Formula & Symmetry & Functional & Ratio of electrical conductivity to relaxation time at 600 K without doping [×10¹⁸ per Ω m s] & Ratio of electrical conductivity to relaxation time at 900 K without doping [×10¹⁸ per Ω m s] \\
\hline
Ca5Ga2As6 & Pbam & HSE06 + SOC & 0.012 & 0.19 \\